Simulation summary

Formula & Space group & Method & Lowest zone-center optical phonon frequency (negative if imaginary) [1/cm] & Optical absorption threshold at 10 per micron [eV] & Spectral reflectance at 589 nm [%] & Real refractive index (589 nm) & Real refractive index (193 nm) & Optical constant k at λ = 193 nm \\
\hline
HfTiFe3Sb2 & R3m & PBEsol & 140.4 & 0.941 & 52.24 & 4.700 & 1.960 & 2.402 \\